Computed values

* orthorhombic YZr4N6 (Cmcm): r²SCAN field gradient Vzz (Y) 10.0 ×10²¹ V/m², field gradient's asymmetry (Y) 0.53
* cubic Ag3TaTe4 (P-43m): r2SCAN+rVV10 field gradient Vzz (Ag) -4.11 ×10²¹ V/m², field gradient's asymmetry (Ag) 0.00, field gradient Vzz (Ta) 0.00 ×10²¹ V/m², field gradient Vzz (Te) -6.58 ×10²¹ V/m², field gradient's asymmetry (Te) 0.00
* PdAlCrO6 (P42nm): r²SCAN field gradient Vzz (Al) -0.73 ×10²¹ V/m², field gradient's asymmetry (Al) 0.25, quadrupole coupling size (Al) 2.57 MHz, highest NQR line (Al) 0.763 MHz, field gradient Vzz (Cr) 7.90 ×10²¹ V/m², field gradient's asymmetry (Cr) 0.47
* rhombohedral Hf3Pd2Zn7 (R-3m): r²SCAN field gradient Vzz (Pd) -0.24 ×10²¹ V/m², field gradient's asymmetry (Pd) 0.00, quadrupole coupling size (Pd) 3.75 MHz, highest NQR line (Pd) 1.13 MHz